Calculated properties

Pd₅Pt₂Cu₄ (C2/m, #12) by r2SCAN -> energy of formation -0.09 eV per atom
Mg₂BrCl₃ (R3̄m, #166), Ni at the Mg position (Ni(Mg)), atomic position 9e: 0.5, 0, 0 by r²SCAN+rVV10 with HSE06 band edges -> zero phonon line (hole capture at charge -1) 4.66 eV, relaxation energy (hole capture at charge -1) 0.89 eV, mean phonon energy (hole capture at charge -1) 24 meV, lower bound on the Huang Rhys factor (hole capture at charge -1) 36.6, classical barrier to nonradiative capture (hole capture at charge -1) 4.01 eV, emission peak if radiative (hole capture at charge -1) 3.77 eV
EuCo2As2 (I4/mmm) by r2SCAN -> spin polarisation at Fermi level 27 %
NaLiMgTe2 (P3m1) by r2SCAN -> mean electron mass 0.21 electron masses
MgZnSe₂ (P3m1, #156), P = 4.5 GPa by PBEsol -> lowest optical phonon at the zone centre (negative if imaginary) 41.77 cm⁻¹, mean lattice thermal conductivity at 300 K 6.829 W/(m K), lattice thermal conductivity across the c axis at 300 K 7.340 W/(m K), lattice thermal conductivity along the c axis at 300 K 5.809 W/(m K), mean lattice thermal conductivity at 300 K with a single isotope of each element 7.060 W/(m K)
Sb₄O₂S₃ (P1̄, #2) by HSE06 -> calculated band gap 1.20 eV
YRuSn (P-62m) by r2SCAN -> mean Bader basin volume (Y) 15.2 Å³, mean Bader basin volume (Ru) 24.5 Å³, mean Bader basin volume (Sn) 23.1 Å³
LiTlMnI₄ (I4̄, #82) by r²SCAN+U+rVV10 shifted to the HSE06 gap -> refractive index at long wavelengths 2.05, electronic permittivity 4.22, refractive index at 589 nm 2.14, birefringence at long wavelengths 0.102, birefringence at 589 nm 0.115, Abbe number 17
Ba5Pd2O9 (P321) by r2SCAN -> energy above hull 0.0 meV/atom, cohesive energy 4.88 eV/atom, density 6.55 g/cm³
CaIrZn3 (P4/nmm), 193Ir Mössbauer spectrum by r2SCAN -> isomer shift against Ir metal (Ir) 0.55 mm/s
Pt₂CuZn₄ (P2₁/c, #14) by r2SCAN -> states at Fermi level with spin-orbit coupling 0.26 per eV per atom, cohesive energy with spin-orbit coupling 3.20 eV/atom
Sc₂ZrAg (P4/mmm, #123) by r2SCAN -> calculated band gap 0.00 eV
C₁₅H₁₀CsNO₅ (P2₁, #4) by HSE06 -> calculated band gap 3.11 eV
CuBeGaSe₃ (Cm, #8), Be antisite on the Ga site (Be(Ga)), in the growth limit that most favours this defect by r²SCAN with HSE06 band edges -> formation energy with Fermi level at valence band top (charge 0) 0.35 eV, formation energy with Fermi level at valence band top (charge -1) 0.47 eV
FrRu(SO₄)₂ (C2/m, #12) by r2SCAN -> distance to the next valence band of its spin 0.30 eV
Fe₆RhPt (P4/mmm, #123) by r²SCAN with spin–orbit coupling -> spin magnetisation 2.17 T
NbCoB₂ (Pnma, #62), (0 1 0) slab, 6.3 Å thick by r²SCAN+rVV10 -> work function 4.57 eV
CsTc(SO₄)₂ (P3̄, #147) by r2SCAN -> energy above hull 21 meV/atom, cohesive energy 4.55 eV/atom, density 3.79 g/cm³
Cd3Hg2S4Se (R3m) by MACE-MPA-0 (machine-learned potential) -> energy of formation -0.44 eV per atom
Pt₃Ni₂Au (P4/mmm, #123) by EAM (force field) -> shear modulus (Hill average) 43.36 GPa, Young's modulus (Hill average) 121.4 GPa, elastic constant C11 300.5 GPa, elastic constant C12 168.8 GPa, elastic constant C13 189.9 GPa, elastic constant C33 195.9 GPa
La8CN3 (C2/m) by r²SCAN+rVV10 -> net moment 0.16 μB per atom
rhombohedral lanthanum oxide fluoride (R3̄m, #166), p-type transport by r²SCAN with spin–orbit coupling -> Seebeck coefficient at 300 K (doping 1e+18 per cm³) 702 μV/K, Seebeck coefficient at 300 K (doping 1e+19 per cm³) 504 μV/K, Seebeck coefficient at 300 K (doping 1e+20 per cm³) 305 μV/K, Seebeck coefficient at 300 K (doping 1e+21 per cm³) 112 μV/K
Th₃NbN₆ (Cmc2₁, #36) by r2SCAN -> net spin moment (with spin-orbit coupling) 0.82 μB per formula unit
Ge₃TeSe₂ (P3m1, #156), mobile electrons by HSE06 with spin–orbit coupling -> highest power factor over relaxation time (with a coefficient of at least 100 microvolt per K, 300 K) 8.5 ×10¹⁰ W/(m K² s)
Dy₃NiAlS₇ (P6₃, #173) by r2SCAN -> mean Bader basin volume (Dy) 15.5 Å³, mean Bader basin volume (Ni) 10.3 Å³, mean Bader basin volume (Al) 4.9 Å³, mean Bader basin volume (S) 25.8 Å³
CaTiTeO₆ (P312, #149) by r2SCAN (remark: signs depend on the cell's orientation) -> Pockels coefficient (r22) -4.03 pm/V, Pockels coefficient (r41) 0.83 pm/V
Pd₈In₂Sn (Immm, #71), 119Sn Mössbauer parameters by r2SCAN -> isomer shift against CaSnO3 or SnO2 (Sn) 1.51 mm/s, quadrupole splitting (Sn) -0.60 mm/s, field gradient Vzz (Sn) 6.85 ×10²¹ V/m², field gradient's asymmetry (Sn) 0.59
copper sesquioxide (Fdd2, #43) by PBEsol -> shear modulus (Hill average) 45.95 GPa, Young's modulus (Hill average) 120.9 GPa, Poisson's ratio (Hill average) 0.316, longitudinal speed of sound in a polycrystal 5.343 km/s, transverse speed of sound in a polycrystal 2.773 km/s, elastic Debye temperature 432.8 K
Ni₂RuIr (Cm, #8), 99Ru Mössbauer parameters by r2SCAN -> isomer shift against Ru metal (Ru) -0.01 mm/s, quadrupole coupling (Ru) -0.12 mm/s, field gradient Vzz (Ru) -1.54 ×10²¹ V/m², field gradient's asymmetry (Ru) 0.61
LaTiN2 (R-3m) by PET-MAD-S 1.6 (machine-learned potential) -> lowest optical phonon at the zone centre (negative if imaginary) 125.9 cm⁻¹
Hf₃TaN (Pm3̄m, #221), (1 1 0) slab, terminated by 2 Hf, with HfTaN beneath by r2SCAN -> work function 3.25 eV
Ba₄CaSe₅ (R3̄m, #166), 300 K by r²SCAN+rVV10 -> lattice thermal conductivity within one 100 nm grain (a) 3.0 W/(m K), lattice thermal conductivity within one 100 nm grain (b) 3.0 W/(m K), lattice thermal conductivity within one 100 nm grain (c) 2.3 W/(m K)